First-principles data

CaV2O6 [C2/m], interstitial H, in the growth that favours it most by r2SCAN with HSE06 band edges → formation energy in the +1 charge state with the Fermi level at the valence band maximum -2.55 eV, formation energy in the 0 charge state with the Fermi level at the valence band maximum 0.43 eV